{"formula": "Cu(111) deposited on Mg2SiO4(100)", "xc": "r²SCAN+rVV10", "remark": "this method failed a lab check: a work of adhesion's change between two substrates", "work of separation [J/m²]": 0.840, "work of adhesion (at most twice the metal's surface energy) [J/m²]": 0.843, "contact angle [degrees]": 123}
{"formula": "Pt(111) on NiGe(111) (MnP structure)", "xc": "r²SCAN+rVV10", "remark": "this method failed its lab check", "work of separation [J/m²]": 3.71, "work of adhesion (at most twice the metal's surface energy) [J/m²]": 3.71}
{"formula": "Te3SeO8(001) [P-1] covered by GaAs(110) [F-43m]", "xc": "r²SCAN+rVV10", "work of separation [J/m²]": 0.309, "shortest distance across [Å]": 1.93, "interface dipole [eV]": 0.385}
{"formula": "ZnO(11-20) [P63mc] covered by AlGaN2(100) [Pmc21] [wurtzite (11-20)], lattice match 2", "xc": "r²SCAN+rVV10", "work of separation [J/m²]": 4.00, "shortest distance across [Å]": 1.83, "interface dipole [eV]": 0.0963}
{"formula": "Im-3m Li(100) on Fm-3m ErSb(100)", "xc": "r²SCAN+rVV10", "work of separation [J/m²]": 1.07, "shortest distance across [Å]": 2.81, "contact potential [eV]": -1.04}
{"formula": "Cu2HgSiS4(110) [Pmn21] covered by CdTe(100) [F-43m]", "xc": "r²SCAN+rVV10", "work of separation [J/m²]": 0.35, "shortest distance across [Å]": 2.67, "interface dipole [eV]": -0.19}
{"formula": "I-43d Bi4Si3O12(100) on P4/nmm SnO(001)", "xc": "r²SCAN+rVV10", "work of separation [J/m²]": 0.23, "shortest distance across [Å]": 2.08, "interface dipole [eV]": 0.18}
{"formula": "AlSb(100) [F-43m] covered by PrPt2(100) [Fd-3m], lattice match 2", "xc": "r²SCAN+rVV10", "remark": "this method failed a lab check: work of separation", "work of separation [J/m²]": 2.78}
{"formula": "Si(110) [Fd-3m] covered by CaI2(0001) [P-3m1], lattice match 2", "xc": "r²SCAN+rVV10", "work of separation [J/m²]": 0.193, "shortest distance across [Å]": 3.89, "interface dipole [eV]": -0.266}
{"formula": "TiN(001) deposited on LiCl(001)", "xc": "r²SCAN+rVV10", "remark": "this method failed a lab check: a work of adhesion's change between two substrates", "work of separation [J/m²]": 0.35, "work of adhesion (at most twice the metal's surface energy) [J/m²]": 0.35, "contact angle [degrees]": 144}
{"formula": "MnPt(001) [P4/mmm] covered by Na(110) [Im-3m], lattice match 3", "xc": "r²SCAN+rVV10", "work of separation [J/m²]": 1.90, "shortest distance across [Å]": 2.84, "contact potential [eV]": -2.18}
{"formula": "R-3m Ba3As2O8(0001) on F-43m AlAs(110)", "xc": "r²SCAN+rVV10", "work of separation [J/m²]": 0.212, "shortest distance across [Å]": 3.49, "interface dipole [eV]": -0.245}